Crystal; Space group; Case; Functional; Calculated E_gap [eV]; observed
Cr4LaSe8; R-3m; nonmagnetic calculation; r2SCAN; 0.00; -
MoTiHf2N2; Amm2; -; HSE06; 0.00; -
K2IrBr4F2; C2/m; -; HSE06; 1.49; -
Al4PAsSb2; I-4; -; M06-SX; 1.75; -
alpha-gadolinium metaborate; -; -; HSE06; 7.27; -
HfMg6S8; Fm-3m; -; HSE06; 3.38; -
RuRbCs2O4; C2; -; r2SCAN; 0.92; -
CdMgSe2; I-42d; -; TPSS; 1.79; -
As4Se3Te3; Cm; (100) plane strained biaxially by -2%; GLLB-SC; 0.82; unstrained As2Se1.5Te1.5 (alloy, amorphous): optical gap = 0.94 eV (optical absorption edge)
RbK3In2Cl6; C2/m; -; HSE06; 4.21; -
UCl2F2; C2/m; -; HSE06; 3.45; -
PdBaSi; P2_13; -; PBEsol; 0.00; -
GaMo4S8; F-43m; on the r2SCAN structure; r2SCANh; 0.80; -
ZrS2; P63mc; -; r2SCAN+D3(BJ); 1.28; ZrS2 (P-3m1): band gap = 1.82 eV
AgZnIn10S16; P-4m2; -; r2SCAN; 0.00; -
BaAsP2; P-1; -; r2SCAN; 0.76; -